Computed values

HSE06 predicts that rhombohedral ordered Cd0.8Zn0.2Se [#160] has a computed smallest direct band-gap energy Eg,dir of 1.57 eV and a computed Eg (with SOC) of 1.43 eV.
evGW0@r2SCAN gives a Hf_{Ni} center in O1-NiO2 (1 out of 9) a computed largest gap near EF of 2.155 eV and a computed HOMO-LUMO energy gap ΔEHL of 2.155 eV.
r2SCAN+rVV10 gives Lu(0001) on top of monoclinic ZrO2(110) (remark: this method failed a lab check: work of separation) a W_sep of 2.19 J m-2.
PBE0@PBE predicts that cubic YCaNa3Se4 [#215] has a computed E_gap of 4.2 eV.
r²SCAN predicts that monoclinic ErSO5H [#14] (remark: 4f levels left out) has a linear pressure coefficient of Eg of 58.3 meV/GPa, a computed volumetric deformation potential of the energy gap of -4.25 eV, a computed volume deformation potential of the minimum direct band gap of -4.25 eV and a K of 72.9 GPa.
MVS gives tetragonal GaMnLa [#129] a density of states N(E) averaged over approximately EF ± 0.4 eV of 0.663 states/eV per atom, a spin polarisation in the vicinity of the Fermi level of -18.83 % and a maximum spin magnetic moment on a single atom of 3.713 μ_B.
r2SCAN+rVV10 predicts that monoclinic AuYCaTe3 [#11] has a linear pressure coefficient of Eg of -51.5 meV/GPa, a computed volumetric deformation potential of the energy gap of 2.18 eV, a computed volume deformation potential of the minimum direct band gap of 2.68 eV and a K of 42.2 GPa.
HSE06 gives YF3 [P63/mmc] a computed minimum vertical band gap of 9.970 eV.